Computed values

Crystal	Method	Minimum distance across the interface d_min [angstrom]	Interfacial dipole energy [eV]
I4/mcm W5Si3(110) on Pm-3m CsAu(110)	r2SCAN+rVV10	2.59	2.36
Cmc21 WP2(010)/Pnna BiTaO4(110) stack	r2SCAN+rVV10	1.58	1.00
Cmcm Pd3Te2(010)/Fm-3m NaCl(100) stack	r2SCAN+rVV10	2.77	1.17
Fm-3m Al(111)/R-3c Ga2O3(0001) stack	r2SCAN+rVV10	1.86	0.895